First-principles data

| crystal | space group | functional | result |
|---|---|---|---|
| Sc2Au | Pnma | DFT-r2SCAN | total magnetic moment 0.00 μB/formula unit |
| CuCdPtO4 | Imma | DFT-r2SCAN | magnetic moment 0.00 μB per formula unit |